Compound & Symmetry & Theory & MAE per unit volume [MJ/m³] & E_MCA [meV per magnetic atom] & Spin-only saturation magnetization μ₀M_s [T] \\
\hline
RhFe2 & Cmcm & r2SCAN + spin-orbit coupling & 0.062 & 0.0075 & 2.13 \\